DFT results

formula, space group, theory, result
Rh3InPb2, No. 65, DFT-PBEsol, unit cell volume 212.5 Å³; number of atoms in the cell 12
Au4In2Sb, No. 166, PET-MAD-S 1.6 (machine-learned potential), "unit cell volume (hexagonal axes, Z = 3) 465.2 Å³"
LaAuSe2, Pnnm, DFT (r2SCAN), unit cell volume 230.0 Å³; number of formula units Z 2
MnFeAl2, No. 123, MACE-MPA-0 (machine-learned potential), unit cell volume 49.76 Å³; number of formula units Z 1
Cu3AlS4, No. 121, DFT (r2SCAN), unit cell volume 286.4 Å³; number of atoms in the cell 16
BaPdF4, No. 140, r2SCAN+rVV10, unit cell volume 818.4 Å³; number of formula units Z 8
NbVS4Cl4, No. 5, r2SCAN+rVV10, unit cell volume 418.0 Å³; number of atoms in the cell 20
Ti2GeN, No. 166, DFT-PBEsol, unit cell volume (hexagonal axes) 152.2 Å³; number of atoms in the cell 12; volume per atom 12.68 Å³